Q: What does DFT-r2SCAN give for CdMgS₂ (space group R3m, No. 160)?
A: The in-plane (ab) electron effective mass is 0.22 m_e and the electron effective mass along c is 0.24 m_e.